Computed values

With GGA-PBEsol, we obtain for Fe2Mn3Pt (space group P-3m1) (-1.2% equibiaxial strain in (0001)) a (0001) out-of-plane strain of 0.774 %.